When cubic BAs (100) deposited on anti-Ruddlesden–Popper Ca4Bi2O (001) is calculated with r2SCAN+rVV10, the minimum distance across the interface d_min is 2.73 angstrom.

We ran r2SCAN+rVV10 on cubic CuBr (100) deposited on tetragonal AlGaAs2 (001) [zincblende (100)], fit 4 and found that its closest atomic contact across the interface is 2.28 angstrom.

When fluorite-type PtIn2 (110) deposited on orthorhombic CaSO4 (100) is calculated with r2SCAN+rVV10, the minimum distance across the interface d_min is 2.74 angstrom and the interface dipole Δ is 0.09 eV.

When Fm-3m Al(111) on Cmc21 Si2N2O(100) is calculated with r2SCAN+rVV10, the minimum distance across the interface d_min is 1.90 angstrom.

When hexagonal WC (10-10) deposited on rock-salt KH (100) is calculated with r2SCAN+rVV10, the minimum distance across the interface d_min is 3.32 angstrom and the interface dipole Δ is 1.69 eV.

We ran r2SCAN+rVV10 on P63/mmc Ti2GaN(0001) on P63mc AlN(0001)B, fit 3 and found that its minimum distance across the interface d_min is 2.30 angstrom and its interface dipole Δ is 1.41 eV.

We ran r2SCAN+rVV10 on fcc Al (111) deposited on cubic BAs (110) and found that its minimum distance across the interface d_min is 2.24 angstrom and its interface dipole Δ is -0.939 eV.

We ran r2SCAN+rVV10 on cubic LaPd3 (111) deposited on trigonal Mg4Ta2O9 (0001) and found that its minimum distance across the interface d_min is 2.50 angstrom and its interface dipole Δ is 1.65 eV.

When Fm-3m Ag(110) on Cmce FeSi2(110), fit 3 is calculated with r2SCAN+rVV10, the minimum distance across the interface d_min is 2.36 angstrom and the interface dipole Δ is -0.716 eV.

When body-centered tetragonal In (101) deposited on cubic C (111) is calculated with r2SCAN+rVV10, the minimum distance across the interface d_min is 2.29 angstrom.

When bcc W (111) deposited on trigonal MgAl2C2 (0001) is calculated with r2SCAN+rVV10, the minimum distance across the interface d_min is 2.13 angstrom and the interface dipole Δ is 1.58 eV.

We ran r2SCAN+rVV10 on Fm-3m CoSi2(110) on Pnma Ca3AsN(100) and found that its minimum distance across the interface d_min is 1.72 angstrom and its interface dipole Δ is 3.16 eV.

We ran r2SCAN+rVV10 on orthorhombic Pd7Se4 (100) deposited on tetragonal BaSe3 (001) and found that its minimum distance across the interface d_min is 2.42 angstrom.

When cubic HfRu (110) deposited on cubic Cu3VS4 (110) is calculated with r2SCAN+rVV10, the minimum distance across the interface d_min is 2.50 angstrom and the interface dipole Δ is -1.30 eV.

When tetragonal TiAl (110) deposited on cubic InP (110) is calculated with r2SCAN+rVV10, the minimum distance across the interface d_min is 2.43 angstrom and the interface dipole Δ is -0.43 eV.

When hexagonal TaB2 (10-11) deposited on monoclinic ZrSe3 (001) is calculated with r2SCAN+rVV10, the minimum distance across the interface d_min is 2.08 angstrom and the interface dipole Δ is -0.44 eV.